I4/mcm Ta2Ni(110) on P-3m1 Sb2Te(0001) | r2SCAN+rVV10 | work of separation 3.03 J/m² | shortest distance across 2.71 Å | contact potential -0.37 eV
hexagonal CdSe(10-10)/hexagonal Na3P(0001) stack | r2SCAN+rVV10 | work of separation 0.86 J/m² | shortest distance across 2.52 Å | interface dipole 2.38 eV
orthorhombic Ag2SO4(011)/cubic InP(110) stack | r2SCAN+rVV10 | work of separation 1.16 J/m² | shortest distance across 2.19 Å | interface dipole -0.06 eV
cubic YbHg(111)/trigonal V6C5(0001) stack | r2SCAN+rVV10 | work of separation 2.65 J/m² | shortest distance across 2.33 Å | contact potential -1.78 eV
trigonal HfTe2(0001)/SiC(110) [F-43m] stack | r2SCAN+rVV10 (remark: this method failed a lab check: work of separation) | work of separation 0.34 J/m²
P41212 SiO2(101) on Fm-3m Ar(111) | r2SCAN+rVV10 | work of separation 0.21 J/m² | shortest distance across 2.29 Å | interface dipole 0.83 eV
cubic Pt(111)/orthorhombic BiGaO3(010) stack | r2SCAN+rVV10 (remark: this method failed a lab check: work of separation) | work of separation 0.706 J/m²
tetragonal TaNi2(110)/hexagonal TlInS2(0001) stack | r2SCAN+rVV10 (remark: this method failed a lab check: work of separation) | work of separation 0.81 J/m²
LaB6(111)–Ag(001) interface | r2SCAN+rVV10 | work of separation 1.40 J/m² | work of adhesion (at most twice the metal's surface energy) 1.40 J/m² | contact angle 85 degrees | spacing 2.00 Å
Amm2 KNbO3(100) on Pm-3m SrZrO3(100) | r2SCAN+rVV10 | work of separation 1.02 J/m² | shortest distance across 2.18 Å | interface dipole -1.45 eV
Fm-3m NbN(100) on Pnma BiF3(010) | r2SCAN+rVV10 (remark: this method failed a lab check: work of separation) | work of separation 1.44 J/m²
hexagonal Ti2AlN(0001)/cubic CoSi2(111) stack | r2SCAN+rVV10 | work of separation 4.76 J/m² | shortest distance across 2.39 Å | contact potential -0.245 eV
orthorhombic HfSi(001)/cubic CaF2(111) stack | r2SCAN+rVV10 (remark: this method failed a lab check: work of separation) | work of separation 1.04 J/m²
cubic ZrC(100)/cubic Cu(111) stack, fit 2 | r2SCAN+rVV10 | work of separation 2.36 J/m² | shortest distance across 2.06 Å | contact potential -0.889 eV
cubic SiGe(110)/tetragonal BaO2(001) stack | r2SCAN+rVV10 | work of separation 1.43 J/m² | shortest distance across 1.57 Å | interface dipole 0.70 eV
Fm-3m Rb2O(110) on Pm-3m CsPbF3(110) | r2SCAN+rVV10 | work of separation 1.09 J/m² | shortest distance across 2.10 Å | interface dipole -0.450 eV